Calculated properties

compound  symmetry  theory  electronic DOS at the Fermi energy [per eV per atom]
Ga6InMg  Pmm2, No. 25  r²SCAN  0.35